{"compound": "Co3MnC", "space_group": "Pm-3m", "method": "r²SCAN", "bulk modulus K [GPa]": 212}
{"compound": "LiAuPo", "space_group": "F-43m", "method": "r²SCAN", "calculated electronic band gap Eg with SOC included [eV]": 0.00}
{"compound": "AgRbCsSb", "space_group": "Ama2", "system": "(001)-plane biaxial strain: +1.5%", "method": "r²SCAN", "remark": "without LO-TO splitting", "highest Γ-point phonon frequency [1/cm]": 181}
{"compound": "Ac2MgMnS5", "space_group": "Cmc21", "method": "r²SCAN", "ΔE_hull [meV per atom]": 2, "cohesive energy [eV atom⁻¹]": 5.00, "density ρ [g/cm3]": 5.50, "spin-orbit-corrected formation energy per atom [eV atom⁻¹]": -2.025}
{"compound": "Pt5SiSb", "space_group": "P4/mmm", "method": "r²SCAN", "N(EF) including spin-orbit coupling [per eV per atom]": 0.46}
{"compound": "Cs2SiSe4", "space_group": "C2/m", "method": "ensemble Monte Carlo (on r²SCAN's valleys corrected by HSE06)", "remark": "with couplings borrowed from higher states", "peak drift velocity vp of electrons [10⁷ cm/s]": 0.21, "field E at which electron vd reaches 90% of v_max [kV/cm]": 1400, "μe along the field (Monte Carlo) [cm²/Vs]": 4, "average energy per electron in an electric field of 20 kV/cm [eV]": 0.057, "average electron transit velocity for the first 50 nm traveled in a 20 kV/cm field [10⁷ cm/s]": 0.01, "electron vd (20 kV/cm) [10⁷ cm/s]": 0.0066}
{"compound": "ordered GaSb0.75As0.25", "space_group": "P-43m", "method": "r²SCAN+rVV10", "remark": "may be too low, without LO-TO splitting", "highest lattice vibrational frequency [1/cm]": 245}
{"compound": "Zn3GeTe2F6", "space_group": "C2", "method": "r²SCAN", "46 component of the elastic stiffness tensor in Voigt notation [GPa]": -0.1}
{"compound": "Sn3Ge4Se2Te5", "space_group": "Cm", "method": "PET-OMat-S (machine-learned potential)", "remark": "doubtful: the cell is unstable against strain in DFT", "bulk modulus K [GPa]": 30}
{"compound": "PdAgF4", "space_group": "C2/m", "method": "GGA-PBEsol", "Debye temperature derived from elastic moduli [K]": 209.8}
{"compound": "ZrCoBi(110) (F-43m)/TiPtSn(110) (F-43m) heterointerface", "method": "r²SCAN+rVV10 with HSE06 band edges", "valence band offset ΔEv (positive if lower in TiPtSn) [eV]": -0.54, "conduction band offset ΔEc (positive if lower in TiPtSn) [eV]": -0.45}
{"compound": "MgPb4S4Se", "space_group": "R3m", "method": "GGA-PBEsol", "E_form [eV atom⁻¹]": -0.69}
{"compound": "ZnCuAgSiS4 (110)", "space_group": "I-4", "system": "slab: large", "method": "the study of adsorption in HSE06+D4 (starting from r²SCAN's structures)", "adsorption energy E_ads of H2O calculated using HSE06 with the D4 dispersion correction [eV]": -1.15}
{"compound": "Li6WN4", "space_group": "P42/nmc", "method": "r²SCAN", "shear modulus μ [GPa]": 73.3, "elastic modulus [GPa]": 173, "Poisson's ratio σ": 0.18, "density ρ [g/cm3]": 4.33, "bulk modulus B [GPa]": 89.2, "elastic anisotropy (universal index)": 0.04}
{"compound": "AgYSrS2Se", "space_group": "Cmcm", "method": "r²SCAN+rVV10+SOC", "harmonic mean of the directional hole effective masses [m₀]": 0.570}
{"compound": "BiDyBa2O6", "space_group": "Fm-3m", "system": "CB electrons", "method": "r²SCAN + SOC", "Seebeck coefficient S at T = 900 K and doping concentration 1e+18 cm⁻³ [μV/K]": -652, "Seebeck coefficient S at T = 900 K and doping concentration 1e+19 cm⁻³ [μV/K]": -454, "Seebeck coefficient S at T = 900 K and doping concentration 1e+20 cm⁻³ [μV/K]": -261, "Seebeck coefficient S at T = 900 K and doping concentration 1e+21 cm⁻³ [μV/K]": -98}